LuMo6Se8 Chevrel phase | DFT-r2SCAN | width of the hyperbolic range of photon energy 0.00 eV | chroma C* 4 | lightness L* 73 | redness a* 2 | yellowness b* 3 | least plasma energy over polarisations 0.84 eV